Calculated properties

1. V₂MoS₆ [C2/m]: r²SCAN+rVV10 volume dependence of the magnetic moment, ∂ln m/∂ln V 3.10, K 38.8 GPa